## Cr4GeS8 in F-43m, at 600 K
DFT (r2SCAN) results
frequency below which heat is carried (50%): 59 cm-1
frequency below which heat is carried (90%): 118 cm-1

## Mg<sub>2</sub>Pd<sub>3</sub>O<sub>8</sub> in C2/m, evaluated at temperature T = 300 K
DFT (r2SCAN) results
frequency below which heat is carried (50%): 75 cm-1
frequency below which heat is carried (90%): 180 cm-1

## Sn<sub>5</sub>O<sub>2</sub>(PO<sub>4</sub>)<sub>2</sub> in P-1, evaluated at temperature T = 300 K
DFT (r2SCAN) results
frequency below which heat is carried (50%): 26 cm-1
frequency below which heat is carried (90%): 158 cm-1

## WPt2 in Immm, at 600 K
DFT (r2SCAN) results
frequency below which heat is carried (50%): 101 cm-1
frequency below which heat is carried (90%): 139 cm-1

## samarium tribromide in Cmcm, evaluated at temperature T = 300 K
r2SCAN+rVV10 results
frequency below which heat is carried (50%): 40 cm-1
frequency below which heat is carried (90%): 111 cm-1

## K<sub>3</sub>Eu(PO<sub>4</sub>)<sub>2</sub> in P2<sub>1</sub>/m, evaluated at temperature T = 300 K
DFT (r2SCAN) results
frequency below which heat is carried (50%): 52 cm-1
frequency below which heat is carried (90%): 180 cm-1

## BiRhO3 in R3c, at 600 K
DFT (r2SCAN) results
frequency below which heat is carried (50%): 49 cm-1
frequency below which heat is carried (90%): 206 cm-1

## Bi<sub>2</sub>Sn<sub>2</sub>Te<sub>5</sub> in P-3m1, evaluated at temperature T = 300 K
r2SCAN+rVV10 results
frequency below which heat is carried (50%): 38 cm-1
frequency below which heat is carried (90%): 63 cm-1

## Mo9Se11 in P63/m, at 300 K
DFT (r2SCAN) results
frequency below which heat is carried (50%): 26 cm-1
frequency below which heat is carried (90%): 47 cm-1

## Zn<sub>3</sub>Al<sub>2</sub>Te<sub>6</sub> in R3, evaluated at temperature T = 600 K
r2SCAN+rVV10 results
frequency below which heat is carried (50%): 28 cm-1
frequency below which heat is carried (90%): 64 cm-1

## tetragonal O8ScSi2Ta in No. 119, at 600 K
DFT (r2SCAN) results
frequency below which heat is carried (50%): 94 cm-1
frequency below which heat is carried (90%): 345 cm-1

## CuGaGeS<sub>4</sub> in I-4, evaluated at temperature T = 600 K
DFT (r2SCAN) results
frequency below which heat is carried (50%): 48 cm-1
frequency below which heat is carried (90%): 75 cm-1

## Eu<sub>2</sub>TiO<sub>5</sub> in Pnma, evaluated at temperature T = 300 K
DFT (r2SCAN) results
frequency below which heat is carried (50%): 48 cm-1
frequency below which heat is carried (90%): 159 cm-1

## platinum cobalt oxide in R-3m, evaluated at temperature T = 300 K
r2SCAN+U results
frequency below which heat is carried (50%): 107 cm-1
frequency below which heat is carried (90%): 293 cm-1

## 211 MAX phase Nb<sub>2</sub>AlC, evaluated at temperature T = 600 K
DFT (r2SCAN) results
frequency below which heat is carried (50%): 153 cm-1
frequency below which heat is carried (90%): 232 cm-1

## CsHoSiS4 in P212121, at 600 K
r2SCAN+rVV10 results
frequency below which heat is carried (50%): 39 cm-1
frequency below which heat is carried (90%): 146 cm-1

## monoclinic copper difluoride, evaluated at temperature T = 300 K
DFT (r2SCAN) results
frequency below which heat is carried (50%): 83 cm-1
frequency below which heat is carried (90%): 268 cm-1

## MgZn<sub>2</sub>TeO<sub>6</sub> in C2/c, evaluated at temperature T = 600 K
DFT (r2SCAN) results
frequency below which heat is carried (50%): 58 cm-1
frequency below which heat is carried (90%): 127 cm-1

## CaAsP in Pm, evaluated at temperature T = 300 K
DFT (r2SCAN) results
frequency below which heat is carried (50%): 60 cm-1
frequency below which heat is carried (90%): 144 cm-1

## MoNi<sub>4</sub> in I4/m, evaluated at temperature T = 600 K
DFT (r2SCAN) results
frequency below which heat is carried (50%): 142 cm-1
frequency below which heat is carried (90%): 211 cm-1

## SrY2Si3O10 in P-1, at 600 K
DFT (r2SCAN) results
frequency below which heat is carried (50%): 64 cm-1
frequency below which heat is carried (90%): 250 cm-1

## Na2Si2S5 in Cmcm, at 300 K
DFT (r2SCAN) results
frequency below which heat is carried (50%): 29 cm-1
frequency below which heat is carried (90%): 131 cm-1

## Ca2ZrSi4O12 in P21/m, at 300 K
DFT (r2SCAN) results
frequency below which heat is carried (50%): 62 cm-1
frequency below which heat is carried (90%): 394 cm-1

## SrLaAlO4 in I4mm, at 300 K
DFT (r2SCAN) results
frequency below which heat is carried (50%): 70 cm-1
frequency below which heat is carried (90%): 394 cm-1